compound & symmetry & case & theory & remark & result \\
\hline
rhombohedral Al$_{4}$As$_{3}$GaN$_{2}$ & No. 160 & biaxial ε$_{∥}$ = +1.5%, (0001) plane & SCAN+rVV10 & - & density of states within about 0.2 eV of the Fermi level 0.039 states/eV per atom; energy relative to the unstrained cell 5.286 meV/atom; mean in-plane stress, positive in tension 2.833 GPa \\
tetragonal platinum(II) sulfide (112)/rhombohedral CaGa$_{2}$As$_{2}$(10-14) heterointerface & - & - & r2SCAN+rVV10 with HSE06 band edges & - & valence offset (film less substrate) -1.32 eV; conduction offset (film less substrate) -0.154 eV \\
zinc-blende AsGa & - & carbon-gallium pair (CAs–GaAs) & HSE06 hybrid DFT & - & net spin moment (charge 0) 1 μB; net spin moment (charge -1) 0 μB; net spin moment (charge -2) 1 μB; net spin moment (charge -3) 0 μB \\
tetragonal HfIrNiZn & No. 119 & - & r2SCAN meta-GGA & - & colour CIELAB (L*) 77; colour CIELAB (a*) 2; colour CIELAB (b*) 6; colour CIELAB (C*) 7 \\
tetragonal Ni$_{4}$Pt$_{3}$Ti & No. 139 & - & r2SCAN meta-GGA & - & states at the Fermi level 0.64 per eV per atom \\
hexagonal AgMgZr & No. 194 & - & LAK & - & density of states within about 0.2 eV of the Fermi level 0.535 states/eV per atom \\
monoclinic AlRh$_{2}$Y$_{2}$ & No. 15 & - & r2SCAN meta-GGA & - & interband ε2 (3 eV) 15; interband ε2 (5 eV) 6.4 \\
monoclinic AlGaLaN$_{3}$ & No. 9 & - & r2SCAN meta-GGA & - & density 5.66 g/cm³; energy above competing phases 48 meV/atom; cohesive energy 5.36 eV/atom \\
cubic HfIrRhTi & No. 216 & - & r2SCAN meta-GGA & - & nearest neighbours (Hf–Ir) 2.76 Å; nearest neighbours (Ti–Rh) 2.76 Å \\
amorphous 37.9Al$_{2}$O$_{3}$-44.1SiO$_{2}$-17.9TiO$_{2}$ (mol%) & - & - & r2SCAN+rVV10 & a learned potential made the glass & density 2.904 g/cm³; Young's modulus 106.081 GPa; mean coordination of the cations 4.434; mean bond length 1.766 Å; formation energy -3.108 eV/atom \\
InLiO$_{6}$Si$_{2}$ pyroxene & - & - & r2SCAN+rVV10 & - & computed band gap 4.60 eV \\
tetragonal B$_{2}$CuRh$_{5}$Sc$_{2}$ & No. 127 & - & r2SCAN meta-GGA & - & states at the Fermi level 0.50 per eV per atom \\
tetragonal AuLa$_{2}$Pd$_{4}$Si$_{3}$ & No. 115 & - & r2SCAN meta-GGA & - & wavelength (dip in reflectance) 530 nm; reflectance (dip in reflectance) 44 % \\
tetragonal CaCrMnP$_{2}$ & No. 119 & - & DFT-LDA & - & computed band gap 0.00 eV \\
tetragonal Ge$_{2}$NiPd$_{2}$Ru & No. 115 & - & r2SCAN+rVV10 & - & formation energy -0.30 eV/atom \\
rhombohedral O$_{6}$PbSc$_{2}$Sn & No. 146 & - & GGA-PBEsol & - & lowest optical phonon at the zone centre (negative if imaginary) 81.68 cm⁻¹; mean electronic relative permittivity 5.485; long-wavelength refractive index (mean over directions) 2.342; birefringence (extraordinary less ordinary index) -0.059 \\
HgGeSe & P21/m & - & r2SCAN+rVV10 & - & elastic constant (C11) 37.7 GPa; elastic constant (C12) 40.6 GPa; elastic constant (C13) 14.9 GPa; elastic constant (C22) 74.4 GPa; elastic constant (C23) 13.8 GPa; elastic constant (C33) 39.7 GPa \\
LaY3Ti4O12 & Pm & - & r2SCAN+U & - & elastic constant (C11) 286 GPa; elastic constant (C12) 114 GPa; elastic constant (C13) 156 GPa; elastic constant (C22) 258 GPa; elastic constant (C23) 155 GPa; elastic constant (C33) 275 GPa \\
cubic AlOs$_{2}$Ta & No. 225 & - & r2SCAN+rVV10 & - & formation energy -0.64 eV/atom \\
monoclinic CoPd$_{14}$ScTh$_{4}$ & No. 12 & - & r2SCAN meta-GGA & - & formation energy -0.85 eV/atom \\
TaVGe & Imma & - & r2SCAN meta-GGA & without LO-TO splitting & highest zone-center phonon 425 cm-1 \\
Zr7MoO16 & P1 & - & r2SCAN meta-GGA & the magnetic order is undecided & magnetic moment 0.08 μB/atom \\
Fr2TlInF6 & Fm-3m & neutral Tl vacancy, Tl-rich & r2SCAN meta-GGA & - & unrelaxed formation energy 3.46 eV; change of net moment 1 μB \\
tetragonal As$_{2}$AuBaPt & No. 129 & - & r2SCAN meta-GGA & - & reflectance (450 nm) 43 %; reflectance (550 nm) 43 %; reflectance (633 nm) 41 %; reflectance (650 nm) 43 % \\
tetragonal AlGeNa(001) slab & No. 129 & terminated by Na over Ge & r2SCAN meta-GGA & - & surface energy 0.26 J/m2 \\
triclinic AgK$_{2}$Np$_{2}$Se$_{6}$ & No. 2 & - & r2SCAN+rVV10 & - & energy above hull 111 meV/atom; cohesive energy 4.10 eV/atom; density 5.61 g/cm³; formation energy with spin-orbit coupling -1.279 eV/atom \\
Hf3TiIr12 & P4/mmm & - & r2SCAN meta-GGA & - & wavelength (dip in reflectance) 690 nm; reflectance (dip in reflectance) 47 % \\
orthorhombic LaS$_{3}$Y & No. 62 & at 300 kelvin & r2SCAN meta-GGA & - & cubic forces at classical thermal displacements percent of harmonic 15; four phonon percent of heat carrying phonons scattering 5; tunnelling percent of conductivity 8 \\
cubic Cs$_{2}$O$_{6}$PuSr & No. 225 & - & r2SCAN meta-GGA & - & rms displacement along one axis at 298 K (Cs) 0.106 Å; rms displacement along one axis at 298 K (Sr) 0.086 Å; rms displacement along one axis at 298 K (Pu) 0.069 Å; rms displacement along one axis at 298 K (O) 0.113 Å \\
rhombohedral Ga$_{3}$O$_{7}$V & No. 160 & - & r2SCAN meta-GGA & - & magnetic moment 0.00 μB/atom \\
hexagonal ordered V$_{2}$Ga$_{0.5}$Al$_{0.5}$N & No. 187 & - & r2SCAN meta-GGA & - & bulk modulus 162 GPa \\
hexagonal NiS$_{8}$Ta$_{4}$ & No. 194 & - & r2SCAN meta-GGA & - & states at Fermi level with spin-orbit coupling 0.28 per eV per atom; cohesive energy with spin-orbit coupling 5.63 eV/atom \\